Simulation summary

With r2SCAN+D4, we obtain for Cl2·H2O (P2_1, monoclinic) a cell volume of 165.4 Å³ and a number of formula units Z of 2.

With PBEsol, we obtain for SrMgAg (P4/nmm, tetragonal) a unit cell volume of 165.5 Å³ and a number of atoms in the cell of 6.

With PBEsol, we obtain for BC2N (P222_1, orthorhombic) a unit-cell volume of 46.67 Å³ and a number of formula units Z of 2.

With r2SCAN+rVV10, we obtain for MnC6S (Amm2, orthorhombic) a volume of the unit cell of 428.5 Å³, a number of formula units Z of 4 and a volume per atom of 13.39 Å³.

With r2SCAN+D4, we obtain for Bi2TeS2 (R3m) a cell volume (hexagonal axes, 15 atoms) of 435.8 Å³ and a volume per atom of 29.05 Å³.

With r2SCAN+U, we obtain for Cs4Tl3Fe2F11 (I4/mmm, tetragonal) a conventional cell volume of 822.8 Å³ and a number of atoms in the cell of 40.

Calculations on Sr2SbCl (R-3m, rhombohedral) with HSE06 yield a unit-cell volume (hexagonal axes) of 422.7 Å³, a number of atoms in the cell of 12 and a volume per atom of 35.23 Å³.

Calculations on CaAl2Te4 (Cccm, orthorhombic) with r2SCAN+rVV10 yield a volume of the unit cell of 880.9 Å³ and a number of atoms in the cell of 28.

Calculations on Cs2SN2 (R-3m, rhombohedral) with SCAN yield a conventional cell volume (hexagonal axes, 15 atoms) of 430.0 Å³ and a volume per atom of 28.67 Å³.

Calculations on PdOsS3 (P-1, triclinic) with r2SCAN+rVV10 yield a unit cell volume of 1286 Å³, a number of formula units Z of 16 and a volume per atom of 16.08 Å³.

Calculations on FeRh2Ga3 (P4/mmm) with PBEsol yield a unit cell volume of 76.56 Å³ and a number of formula units Z of 1.

Calculations on Cu6ZrWS8 (F-43m, cubic) with r2SCAN+rVV10 yield a cell volume V (64 atoms) of 1293 Å³ and a volume per atom of 20.20 Å³.

With PBEsol, we obtain for CaIrRuGe2 (I-4m2) a unit-cell volume (Z = 2) of 177.1 Å³.

With PBE, we obtain for HfWSi (P3m1, trigonal) a conventional cell volume (Z = 1) of 53.83 Å³ and a volume per atom of 17.94 Å³.

Calculations on UMn2Ge2 (I4/mmm, tetragonal) with PET-OMat-S (machine-learned potential) yield a cell volume V of 165.4 Å³ and a number of formula units Z of 2.

With SevenNet-0 (machine-learned potential), we obtain for Lu2SbO2 (I4/mmm) a cell volume V (10 atoms) of 187.3 Å³.